Computed values

## Fe3O2F2 (space group Pmma)
r2SCAN+U shifted to the HSE06 gap results
calculated absorption onset energy minus bandgap: 0.90 eV
E_onset (direct absorption, α = 10/μm): 4.57 eV
direct optical absorption coefficient α at λ = 589 nm: 0.00 per μm
ideal PCE at 0.5 μm absorber thickness (direct transitions only): 7.6 %

## MgMnPt6 (space group P4/mmm)
r2SCAN + SOC results
anisotropy constant K: -1.92 MJ/m³
MCA energy: -1.4 meV per magnetic atom
spin magnetization: 0.42 T